CsPaSe3 in Pm-3m, cubic
functional: r²SCAN+rVV10
stiffness coefficient c11: 137 GPa
stiffness coefficient c12: 20.1 GPa
stiffness coefficient c44: 19.0 GPa

C5H7NO5S in P21/c, monoclinic
functional: r²SCAN+rVV10
energy above the convex hull: 295 meV per atom
energy of cohesion: 4.54 eV/atom
ρ: 1.74 g cm⁻³

Ag0.75Cu2.25AsS4 in Pmn21, orthorhombic, random substitutional alloy
functional: HSE06
computed bowing parameter b of the energy gap: 0.62 eV

TlPu3O9 in P-1, triclinic
functional: r²SCAN+U
number of 5f electrons per plutonium atom in filled states: 4.8
plutonium 5f band centre (filled states only, valence band top at zero): -1.98 eV
number of 2p electrons per oxygen atom in filled states: 4.4
oxygen 2p band centre (filled states only, valence band top at zero): -3.02 eV